Simulation summary

Br8 In1 K2 Np1 (No. 10) by r2SCAN+rVV10 -> cell volume 426.1 Å³, number of atoms in the cell 12, volume per atom 35.51 Å³
FeNi2Al3 (P4/mmm) by r2SCAN meta-GGA -> unit cell volume (6 atoms) 70.80 Å³, volume per atom 11.80 Å³
In3As2N (Cmc21) by BEEF-vdW -> unit cell volume (Z = 4) 590.2 Å³
C1 Hf3 Zr1 (No. 221) by HSE06 hybrid DFT -> unit cell volume (5 atoms) 95.90 Å³